With r2SCAN, we obtain for a self-trapped hole in cuprite (dicopper oxide) (remark: no self-trapped carrier was found) a trapping energy of 0.00 eV.

Calculations on a self-trapped electron in chalcopyrite Sb2SiZn with r2SCAN+rVV10 (remark: no self-trapped carrier was found) yield a trapping energy of 0.00 eV.

Calculations on a self-trapped electron in ordered ZnSiAs0.5P1.5 in C2 with r2SCAN (remark: no self-trapped carrier was found) yield a trapping energy of 0.00 eV.

With r2SCAN, we obtain for a self-trapped hole in ordered Hf0.75Zr0.25O2 in I-42m a trapping energy of 0.64 eV, a level above valence band of 1.90 eV, a distortion energy of 1.26 eV and a hopping barrier of 0.31 eV.

With r2SCAN, we obtain for a self-trapped electron in N2SrTi in P4/nmm (remark: no self-trapped carrier was found) a trapping energy of 0.00 eV.

With r2SCAN, we obtain for a self-trapped hole in TiO2(B) in C2/m a trapping energy of 0.63 eV, a level above valence band of 1.62 eV and a distortion energy of 0.99 eV.

Calculations on a self-trapped hole in CaSiSr in Pnma with r2SCAN (remark: no self-trapped carrier was found) yield a trapping energy of 0.00 eV.

Calculations on a self-trapped hole in H-type lanthanum disilicate with r2SCAN yield a trapping energy of 1.06 eV, a level above valence band of 2.37 eV and a distortion energy of 1.31 eV.

With r2SCAN+rVV10, we obtain for a self-trapped hole in BrCuHgSe in Pmma (remark: no self-trapped carrier was found) a trapping energy of 0.00 eV.

Calculations on a self-trapped electron in sodium metathioborate (NaBS2) in R-3c with r2SCAN yield a trapping energy of 0.13 eV, a level below conduction band of 1.06 eV and a distortion energy of 0.93 eV.

With r2SCAN, we obtain for a self-trapped hole in layered lithium niobite (remark: no self-trapped carrier was found) a trapping energy of 0.00 eV.

Calculations on a self-trapped electron in P2PtS6 in C2 with r2SCAN+rVV10 yield a trapping energy of 0.04 eV, a level below conduction band of 0.40 eV and a distortion energy of 0.36 eV.

Calculations on a self-trapped electron in Ruddlesden-Popper Ba2S4Zr with r2SCAN+rVV10 (remark: The perfect crystal gains by a distortion that a defect or a carrier set off in another calculation, so it is probably unstable at 0 K, and these numbers are for the undistorted form; no self-trapped carrier was found) yield a trapping energy of 0.00 eV.

Calculations on a self-trapped electron in Ca7Ge3H3Li in Pnma with r2SCAN (remark: no self-trapped carrier was found) yield a trapping energy of 0.00 eV.

With r2SCAN, we obtain for a self-trapped electron in Ba2LaTaO6 in P21/c a trapping energy of 0.15 eV, a level below conduction band of 0.80 eV and a distortion energy of 0.65 eV.